First-principles data

crystal & case & functional & remark & formation energy with Fermi level in mid gap [eV] \\
\hline
Ruddlesden-Popper K3Zn2F7 & Al_Zn defect, under the most favorable growth conditions for the defect & r²SCAN with HSE06 band edges & further charges may be stable & -0.55 \\